DFT results

Task: estimate the r2SCAN+rVV10 result for NaSnSbBr6 (P42nm).
Answer: formation energy -0.93 eV/atom

Q: What does DFT-r2SCAN give for TiKHF6 (P1, triclinic)?
A: The formation energy is -3.14 eV/atom.